Simulation summary

a-(ZnO)0.883(In2O3)0.117 | r2SCAN+rVV10 (remark: a learned potential made the glass) | Cahill-Pohl minimum thermal conductivity at 300 K 0.92 W/(m K) | Cahill-Pohl minimum thermal conductivity at high temperature 1.0 W/(m K) | longitudinal speed of sound 5.08 km/s | transverse speed of sound 2.42 km/s
tetragonal NbPd2Cu in P4/mmm, tetragonal | HSE06 | lowest optical phonon at the zone centre (negative if imaginary) 106.2 cm⁻¹
LaCuOTe in P4/nmm, neutral La vacancy, La-rich | r²SCAN | formation energy 6.9 eV
triclinic C12H12Cl4N2Pd in P-1, triclinic | r2SCAN+rVV10 shifted to the HSE06 gap | computed onset above band gap 0.06 eV | onset of direct absorption at 10 per μm 2.63 eV | direct absorption at 589 nm 0.00 per μm | efficiency of an ideal solar cell 0.5 μm thick by direct absorption 14.0 %
rhombohedral Li2CaPbBr6 in R3, rhombohedral | r2SCAN shifted to the HSE06 gap + SOC | refractive index at long wavelengths 1.98 | electronic permittivity 3.91 | refractive index at 589 nm 2.05 | birefringence at long wavelengths 0.036 | birefringence at 589 nm 0.042 | Abbe number 17
monoclinic Ba3Ru2O9 in C2/c, monoclinic | r2SCAN+U | formation energy -2.0 eV per atom
monoclinic Ti6C5O in C2/m, monoclinic | r²SCAN | shear modulus 199 GPa | Young's modulus 475 GPa | Poisson ratio 0.19 | density 5.00 g/cm³ | hydrostatic bulk modulus 258 GPa | universal anisotropy index 0.00
Na2AuCoO4 in Cm, +1.5% biaxial strain in the (100) plane | HSE06 | magnetic moment 0.0 μB per atom
tetragonal Ba5BiSbO2 in P4/mmm, tetragonal | r2SCAN + SOC (remark: The undoped crystal's own electrons and holes change the coefficient by 10 μV/K or more up to 10¹⁸ per cm³ at 600 K and up to 10¹⁹ at 900 K, and the second set's often at heavier doping and lower temperature too. Those values, of which some even have their sign reversed, hang on the gap, and on giving electrons and holes the same relaxation time. r2SCAN usually makes a gap too narrow. HSE06 gives these bands a gap of 0.52 eV) | undoped Seebeck coefficient with scattering by density of states (600 K) -39 μV/K | undoped Seebeck coefficient with scattering by density of states (900 K) -78 μV/K
BaPtAl4 in Pmma | r²SCAN | plasma frequency 3.00 eV | rms Fermi velocity 5.81 ×10⁵ m/s | resistivity times mean free path 32.8 ×10⁻¹⁶ Ω m² | lowest plasma frequency 2.39 eV | highest plasma frequency 3.69 eV | resistivity times mean free path along best axis 21.4 ×10⁻¹⁶ Ω m²
orthorhombic Na2PbNpF8 in Pmmm, orthorhombic | r²SCAN | hole mass (along a) 10 m_e
monoclinic CuBr2·4H2O in P21/c, monoclinic | r2SCAN+rVV10 | electron mass (at 23° from [101]) 31 m_e | electron mass (along b) 33 m_e
tetragonal LaCoSn2Bi in P4/mmm, tetragonal | r2SCAN+rVV10 | states at the Fermi level per eV per atom of its element (La 5d) 0.37 | states at the Fermi level per eV per atom of its element (La 4f) 0.071 | states at the Fermi level per eV per atom of its element (Co 3d) 0.75 | states at the Fermi level per eV per atom of its element (Sn 5s) 0.066 | states at the Fermi level per eV per atom of its element (Sn 5p) 0.57 | states at the Fermi level per eV per atom of its element (Bi 6s) 0.061
Mg2Ga5Al2 in P-1 | r²SCAN | elastic constant (C24) -3.8 GPa | elastic constant (C26) -0.9 GPa
tetragonal Sc2TiAuO in P4/mmm, tetragonal | r²SCAN | plasma frequency 2.28 eV | rms Fermi velocity 3.10 ×10⁵ m/s | resistivity times mean free path 32.8 ×10⁻¹⁶ Ω m² | lowest plasma frequency 1.91 eV | highest plasma frequency 2.89 eV | resistivity times mean free path along best axis 25.3 ×10⁻¹⁶ Ω m²
monoclinic Hg2VO3(PO4) in Cm, monoclinic | r²SCAN | mean Bader charge (Hg) 1.26 e | mean Bader charge (V) 2.28 e | mean Bader charge (P) 3.87 e | mean Bader charge (O) -1.24 e
tetragonal UIr2Si2 in I4/mmm, tetragonal | r²SCAN | unscreened plasma energy of free electrons 2.49 eV | least unscreened plasma energy over polarisations 1.50 eV | lowest plasmon 18.70 eV | sunlight absorbed by an opaque piece 47 % | daylight through a 10 nm film 23 % | width of hyperbolic range 0.00 eV
Cr4ZnC2P in P-6m2 | r²SCAN | log moment slope with log volume 1.67 | hydrostatic bulk modulus 125 GPa
tetragonal La2ScCu in P4mm, tetragonal | HSE06 | mean Fermi velocity 3.398 10⁵ m/s
Ca2Ir4AlSi3 in P-4m2 | r²SCAN | states at the Fermi level 0.36 per eV per atom
UCdO4 in Cmmm, +2.4% uniaxial strain along [001] | r²SCAN | static dielectric constant 15
orthorhombic YTc2Si in Cmcm, orthorhombic | r2SCAN+rVV10 | formation energy -0.6 eV per atom
trigonal CsLuMo2O8 in P-3m1, trigonal | r2SCAN + SOC | valence spin splitting 0.00 meV | valence spin splitting coefficient α 0.00 eV Å | conduction spin splitting 0.00 meV | conduction spin splitting coefficient α 0.00 eV Å
orthorhombic thulium orthoferrite (TmFeO3) in Pnma, orthorhombic | revPBE+D3 (remark: 4f levels left out) | computed band gap 0.6 eV
tetragonal La5AsSe4 in I4/mmm, tetragonal | r2SCAN+rVV10 | computed band gap 0.0 eV
trigonal SnSc4Se7 in P-3m1, trigonal | LDA | lowest optical phonon at the zone centre (negative if imaginary) 16.06 cm⁻¹
orthorhombic Tb3Cu4Si4 in Immm, orthorhombic | r²SCAN | states at the Fermi level 0.20 per eV per atom
PtSi(101) [Pnma] covered by Ru5Si3(110) [Pbam] | r2SCAN+rVV10 | work of separation 4.00 J/m² | shortest distance across 2.35 Å | contact potential -0.388 eV
MgCoTeO6 in P312 | r2SCAN+U | electron mass (in the ab plane) 3.6 m_e | electron mass (along c) 11 m_e
monoclinic TlMgRuF6 in Cm, monoclinic | r²SCAN | Curie Weiss temperature 9.9 K
monoclinic Tl2SbSe3 in C2/m, monoclinic, 121Sb Mössbauer parameters | r2SCAN+rVV10 | isomer shift against InSb (Sb) -7.72 mm/s
orthorhombic Rb2SeS2 in Cmc21, orthorhombic | HSE06 | computed least direct gap 2.08 eV | computed band gap with spin-orbit coupling 2.06 eV